Simulation summary

DFT (LDA) predicts that orthorhombic HfRhNiCu in Pmmm, no. 47 has a unit cell volume (4 atoms) of 52.83 Å³ and a volume per atom of 13.21 Å³. DFT-r2SCAN predicts that monoclinic ordered InTe₀.₅Se₀.₅ in Pm, no. 6 has a conventional cell volume (8 atoms) of 274.2 Å³. r2SCAN+U predicts that cubic AcMn₃Cr₄O₁₂ in Im-3, no. 204 has a cell volume V of 413.2 Å³ and a number of atoms in the cell of 40. DFT-PBEsol predicts that orthorhombic Ru₂AgCu₃ in Amm2, no. 38 has a unit cell volume of 157.9 Å³ and a number of formula units Z of 2. r2SCAN+rVV10 predicts that monoclinic IrTeI in C2/m, no. 12 has a unit-cell volume of 340.8 Å³, a number of formula units Z of 4 and a volume per atom of 28.40 Å³. DFT-HSE06 gives rhombohedral Ti₂YS in R3m, no. 160 a unit cell volume (hexagonal axes) of 242.5 Å³ and a number of atoms in the cell of 12. DFT-PBEsol gives rhombohedral NaNbS₃ in R3c, no. 161 a cell volume V (hexagonal axes, Z = 6) of 628.9 Å³. r2SCANh predicts that rhombohedral Sn₂TaNb(PO₄)₆ in R3, no. 146 has a cell volume (hexagonal axes) of 1432 Å³, a number of atoms in the cell of 102 and a volume per atom of 14.04 Å³. DFT-r2SCAN predicts that tetragonal SrCuGa₂Al in I-4m2, no. 119 has a unit-cell volume of 197.2 Å³ and a number of atoms in the cell of 10. HISS gives trigonal CrTiSiC₃ in P3m1, no. 156 a cell volume of 68.87 Å³ and a number of atoms in the cell of 6. r2SCAN+rVV10 gives orthorhombic cobalt ditelluride a unit-cell volume of 132.0 Å³ and a number of atoms in the cell of 6. PBE+D3(BJ) gives monoclinic lithium tetraiodoaluminate (LiAlI₄) in P2₁/m, no. 11 a volume of the conventional unit cell of 440.9 Å³ and a number of formula units Z of 2. DFT-r2SCAN predicts that rhombohedral GaInN₂ in R-3m, no. 166 has a volume of the conventional unit cell (hexagonal axes) of 132.4 Å³, a number of formula units Z of 3 and a volume per atom of 11.03 Å³. DFT-r2SCAN gives monoclinic Sc₃AlN₄ in P2/m, no. 10 a volume of the conventional unit cell of 171.9 Å³ and a number of formula units Z of 2. r2SCAN+SOC gives tetragonal TaCu₅ in P4/mmm, no. 123 a cell volume V of 75.55 Å³ and a number of atoms in the cell of 6. DFT-r2SCAN predicts that CaPdAgIn in F-43m has a cell volume of 322.9 Å³, a number of atoms in the cell of 16 and a volume per atom of 20.18 Å³. PET-OMAD-S (machine-learned potential) gives orthorhombic Ta₂VC₃ in Immm, no. 71 a cell volume V (Z = 2) of 123.6 Å³. vdW-DF-cx predicts that triclinic magnesium aluminum hydride (MgAl₂H₈) in P1, no. 1 has a cell volume of 110.2 Å³, a number of atoms in the cell of 11 and a volume per atom of 10.02 Å³. DFT-r2SCAN predicts that monoclinic RbNaZn₃O₄ in Cm, no. 8 has a unit cell volume of 246.4 Å³ and a number of formula units Z of 2. r2SCAN+rVV10 predicts that monoclinic C₁₀H₁₂CdO₈ in C2/c, no. 15 has a unit cell volume of 1120 Å³ and a number of atoms in the cell of 124. DFT (LDA) predicts that double perovskite cesium sodium iron chloride has a unit cell volume (40 atoms) of 1005 Å³. DFT-r2SCAN gives orthorhombic Ru₃Rh in Pmm2, no. 25 a conventional cell volume (Z = 1) of 54.34 Å³. DFT-HSE06 gives Mg2Ta2Ti in I4/mmm a conventional cell volume (10 atoms) of 189.2 Å³. DFT-r2SCAN gives tetragonal LaPt₂Al₉ in I4₁/amd, no. 141 a volume of the unit cell (Z = 4) of 819.4 Å³. PET-MAD-S 1.6 (machine-learned potential) predicts that monoclinic Cu₂GaBSe₃S in Pm, no. 6 has a unit cell volume (Z = 2) of 297.9 Å³ and a volume per atom of 18.62 Å³. DFT-r2SCAN predicts that Ba2Sr2BeO5 in C2/m has a cell volume V of 2614 Å³, a number of atoms in the cell of 160 and a volume per atom of 16.34 Å³. DFT-PBEsol gives orthorhombic Fe₃Co₄Si in Cmmm, no. 65 a volume of the conventional unit cell of 172.4 Å³ and a number of formula units Z of 2. DFT-PBEsol gives tetragonal Ca₂ZrTiO₆ in P4/mmm, no. 123 a unit cell volume (10 atoms) of 125.4 Å³ and a volume per atom of 12.54 Å³. r2SCAN+rVV10 predicts that B2 HfCo in Pm-3m has a volume of the conventional unit cell (2 atoms) of 31.46 Å³. DFT-r2SCAN gives Zn2InGaO5 in P63/mmc a unit-cell volume of 211.0 Å³ and a number of atoms in the cell of 18. DFT-PBE predicts that orthorhombic bismuth selenochloride (BiSeCl) in Pnma, no. 62 has a volume of the conventional unit cell (12 atoms) of 418.1 Å³. r2SCAN+U predicts that triclinic Cu₃Nb₂O₈ in P-1, no. 2 has a volume of the conventional unit cell (13 atoms) of 162.0 Å³ and a volume per atom of 12.46 Å³.